Task: estimate the r2SCAN+rVV10 result for barium magnesium antimonide (BaMgSb$_2$) (No. 139).
Answer: C$_{11}$ 84.3 GPa, C$_{12}$ 20.1 GPa, C$_{13}$ 21.1 GPa, C$_{33}$ 59.5 GPa, C$_{44}$ 27.8 GPa and C$_{66}$ 32.5 GPa

Task: estimate the r²SCAN result for the (01-18) surface of ZrNb3C4 (R-3m) (ending in ZrNb3C4 over ZrNb3C4).
Answer: surface energy σ 1.60 J m⁻²

Q: What does r²SCAN give for sodium neptunium sulfide (NaNp$_5$S$_8$) (No. 82)?
A: The conduction-band effective mass is 4.60 m_e.

Q: What does r²SCAN give for Ba$_2$PdPt$_4$Ga$_3$ intermetallic (No. 115)?
A: The Drude plasma energy ħΩ_p is 3.97 eV, the root-mean-square Fermi velocity is 5.53 ×10⁵ m/s, the interconnect figure of merit ρλ is 18.6 ×10⁻¹⁶ Ω m², the smallest intraband plasma frequency is 2.07 eV, the maximum plasma frequency is 4.63 eV and the ρλ along the most favorable axis is 14.1 ×10⁻¹⁶ Ω m².

Q: What does r²SCAN give for Cl1 Hg2 P3 (No. 15)?
A: The hole effective mass at 20° from the normal to the ab plane is 0.45 m_e, the hole effective mass along the b axis is 0.69 m_e and the hole mass 20° off [10$\bar{1}$] is 0.89 m_e.

Task: estimate the r2SCAN with HSE06 band edges result for S on Zn's site in ZnS (P3m1) (site 1b at 1/3 2/3 0.13).
Answer: luminescence band width at 300 K for capture of a hole by the defect with charge -1 0.52 eV

Task: estimate the r2SCAN+rVV10 result for Zn2(OH)3Cl (Pnma).
Answer: net spin moment 0.00 μB per atom

Task: estimate the r2SCAN+rVV10 result for YMgSb (I4/mmm).
Answer: crystallographic density D$_x$ 5.25 g/cc, energy above the convex hull of competing phases 63 meV atom⁻¹, crystal binding energy relative to isolated atoms 3.86 eV/atom and D(E$_F$) 0.34 per eV per atom

Q: What does r2SCAN+U give for Mn(SO2)2(AsF6)2 (Fdd2)?
A: The largest sphere-integrated spin magnetic moment is 4.29 Bohr magnetons, the mean spin-splitting energy over the uppermost 1 eV of the occupied bands is 0.001 eV, the mean spin splitting ⟨ΔE$_s$⟩ of the empty bands (lowest 1 eV) is 0.002 eV and the min E(other magnetic orders) − min E(altermagnetic orders) is 0.3 meV per magnetic atom.

Q: What does r2SCAN+rVV10 give for a film of monoclinic yttrium disilicate (010) on cubic zirconia(111)?
A: The ideal work of separation is 1.03 J m⁻², the closest atomic contact across the interface is 2.11 Å and the interface dipole potential is -1.01 eV.

Q: What does r²SCAN give for barium iridium tantalum oxide (Ba$_4$Ir$_3$TaO$_{12}$) (No. 166) (for T = 600 K)?
A: The median mean free path Λ of thermal energy carriers is 9.6 nm, the median heat-carrier speed is 2.3 km s⁻¹ and the median τ of heat-carrying phonons is 4.0 ps.

Task: estimate the r²SCAN result for scheelite-type lead tungstate.
Answer: C$_{16}$ -13.2 GPa

Task: estimate the r²SCAN result for silver gold sulfide (AgAuS$_4$) (No. 13).
Answer: bulk modulus B$_0$ 43 GPa

Q: What does r²SCAN give for La on Hf's site next to Y on Zr's site in HfZrO4 (Pc) (an ordered alloy) (remark: the host may rearrange around La_Hf–Y_Zr(+2); the host may rearrange around La_Hf–Y_Zr(+1))?
A: The (+1/+2) thermodynamic transition level above the valence band edge is -0.07 eV.

Task: estimate the r2SCAN+rVV10 with HSE06 band edges result for the hexagonal tungsten disulfide (0001)/monoclinic strontium dialuminate (110) heterojunction.
Answer: band offset VBM(film) − VBM(substrate) 1.21 eV and band offset CBM(film) − CBM(substrate) -2.88 eV

Task: estimate the r2SCAN+rVV10 result for Hg1 Rb2 S1 Te1 (No. 11).
Answer: hole effective mass along the b axis 0.20 m_e, m$_h$ at 2° to [001] 3.0 m_e and effective mass of holes at 2° to the bc-plane normal 6.9 m_e

Task: estimate the r²SCAN result for As1 Au1 Si1 (No. 5) (remark: signs depend on the cell's orientation).
Answer: Pockels tensor component r$_{32}$ 2.27 pm/V, Pockels tensor component r$_{43}$ 2.23 pm/V, Pockels tensor component r$_{12}$ -1.82 pm/V, Pockels tensor component r$_{61}$ -1.14 pm/V, Pockels tensor component r$_{41}$ -0.56 pm/V and Pockels tensor component r$_{63}$ 0.51 pm/V

Task: estimate the r2SCAN+rVV10 result for thallium strontium indium bromide (TlSrIn$_2$Br$_5$) (No. 36).
Answer: E$_{hull}$ 96 meV atom⁻¹, crystal binding energy relative to isolated atoms 3.15 eV/atom, crystallographic density D$_x$ 4.56 g/cc and formation energy with SOC -1.238 eV/atom

Q: What does r²SCAN give for yttrium copper silicide (Y$_3$CuSi$_3$) (No. 12)?
A: The atomic volume is 20.1 Å3/atom.

Q: What does HSE06+SOC give for n-type conduction in Ag1 Au1 Ba1 Ge1 Se4 (No. 5)?
A: The thermopower S with 1e+18 carriers/cm³ at 600 K is -491 μV K⁻¹, the thermopower S with 1e+19 carriers/cm³ at 600 K is -297 μV K⁻¹, the thermopower S with 1e+20 carriers/cm³ at 600 K is -134 μV K⁻¹ and the thermopower S with 1e+21 carriers/cm³ at 600 K is -70 μV K⁻¹.

Task: estimate the PET-OMAD-S (machine-learned potential) result for Ge1 Si1 Sn2 (No. 160).
Answer: lowest zone-centre optic mode frequency (negative when imaginary) 44.16 cm-1

Task: estimate the r²SCAN result for La2AgZn3Ga4 (P-4m2).
Answer: CIE L* 80, a* value 0.00, b* 1 and chroma C* 1

Q: What does GGA-PBEsol give for bismuth gold telluride (BiAuTe$_2$) (No. 160)?
A: The calculated band gap E$_g$ is 0.00 eV.

Q: What does SevenNet-0 (machine-learned potential) give for a (11$\bar{2}$0) slab of scandium indium selenide (ScInSe$_2$) (No. 166) (9.6-Å-thick slab)?
A: The surface energy σ is 0.48 J m⁻².

Q: What does r2SCAN+U give for ULi2Br6 (No. 12)?
A: The atomic volume is 30.2 Å3/atom.

Task: estimate the r²SCAN result for α-Ti (P63/mmc) (+1.5% biaxial strain in the (10-10) plane).
Answer: intrinsic resistivity at 300 K 49.4 uOhm cm
When unstrained Ti (P63/mmc) is measured, the resistivity is 43.1 μΩ cm (298 K).

Q: What does r2SCAN+rVV10 give for C$_{14}$H$_{18}$N$_{12}$O$_8$Zn (No. 2)?
A: The C$_{44}$ is 10.9 GPa, the C$_{55}$ is 5.4 GPa, the C$_{66}$ is 12.5 GPa, the C$_{14}$ is -1.1 GPa, the C$_{15}$ is -1.7 GPa and the C$_{16}$ is -6.5 GPa.

Q: What does HSE give for C2 In1 Li1 N4 (No. 60)?
A: The calculated lowest direct bandgap is 4.25 eV and the calculated E$_g$ (with SOC) is 4.25 eV.

Q: What does r2SCAN+rVV10 give for sodium manganese neptunium selenide (Na$_3$MnNp$_2$Se$_6$) (No. 12)?
A: The calculated band gap E$_g$ is 0.55 eV.

Q: What does LAK give for MoPt3Co2 (P-6m2)?
A: The density of electronic states g(E) within roughly 0.2 eV on either side of the Fermi level is 0.875 states/eV per atom, the spin polarization ratio near the Fermi energy is -39.23 % and the largest atomic spin magnetic moment is 2.207 Bohr magnetons.

Q: What does r²SCAN give for ZrTa$_4$Ru$_5$ intermetallic (No. 123)?
A: The imaginary part of the dielectric constant due to interband transitions at 3 eV is 27 and the imaginary part of the dielectric constant due to interband transitions at 5 eV is 15.

Q: What does r²SCAN give for magnesium zinc sulfide (MgZnS$_2$) (No. 156) (for T = 600 K)?
A: The wavenumber below which vibrational modes carry 50% of the heat current is 55 cm-1 and the wavenumber below which vibrational modes carry 90% of the heat current is 135 cm-1.